r2SCAN gives Ni2MnGa (space group Fm-3m) a magnetic moment of 4.74 μB per formula unit.

optB88-vdW gives VPtTe4 (space group P2/m) (remark: other calculations of this phase find no net moment) a magnetic moment of 1.62 μB/formula unit.

PBE+U gives Fe₆SiO₈ (space group P6₃mc) a magnetic moment of 0.00 μB per formula unit.

r2SCAN gives KZnMoF₆ (space group P4/nmm) a net magnetic moment of 0.00 μB per formula unit.

r2SCAN+D4 gives Ta₃Te₂ (space group I4/mmm) a total magnetic moment of 0.00 μB/formula unit.

PBEsol gives Np₃Tl (space group Pm-3m) (remark: another spin order may be lower) a net magnetic moment of 12.21 μB/formula unit.

r2SCAN+rVV10 predicts that ThS2 (space group P-3m1) has a magnetic moment of 0.00 μB per formula unit.

r2SCAN gives Ni2PdO4 (space group Fd-3m) a total magnetic moment of 0.00 μB/formula unit.